First-principles data

crystal & space group & theory & calculated smallest direct band-gap energy Eg,dir [eV] \\
\hline
monoclinic Cu2GeO8Pb2SiTl2 & P2_1 & r2SCAN+U & 2.30 \\
rhombohedral Nb3O24P6Si & R3 & r2SCAN & 0.23 \\